DFT results

MnGaAl (P4/nmm, No. 129)
functional: r²SCAN
unit cell volume (Z = 2): 89.34 Å³
volume per atom: 14.89 Å³

TaNbV10 (C2/m, No. 12)
functional: PBEsol+SOC
unit cell volume (24 atoms): 330.2 Å³